orthorhombic Li4O4Si in Cmcm, no. 63 by r²SCAN => mean electron effective mass 0.64 electron masses
Ag2TlBiI4Br2 in P1 by r2SCAN+SOC => mean electron effective mass 0.65 electron masses
hexagonal AsKSn in P63mc, no. 186, cell parameters taken from KSnSb by LDA (remark: doubtful: the gap is so narrow that the bands may be inverted) => mean electron effective mass 0.18 electron masses
MnSn2F6 in C2/c by r2SCAN+U => mean electron effective mass 0.85 electron masses
Magnéli phase O11Ti6 by r2SCAN+U => mean electron effective mass 6.50 electron masses
tetragonal ordered LiMg0.5Zn0.5As in P-4m2, no. 115 by HSE12s (remark: doubtful) => mean electron effective mass 0.31 electron masses
Cs3La3S3Te2Se in Cm by r²SCAN (remark: doubtful) => mean electron effective mass 0.60 electron masses
orthorhombic CuGdPbS3 in Cmcm, no. 63 by r²SCAN => mean electron effective mass 1.00 electron masses